Calculated properties

CaLaBiTe (R3m), electrons; HSE06 + spin-orbit coupling; thermopower at 600 K for a doping level of 1e+18 cm⁻³: -121 μV K⁻¹; thermopower at 600 K for a doping level of 1e+19 cm⁻³: -223 μV K⁻¹; thermopower at 600 K for a doping level of 1e+20 cm⁻³: -166 μV K⁻¹; thermopower at 600 K for a doping level of 1e+21 cm⁻³: -51 μV K⁻¹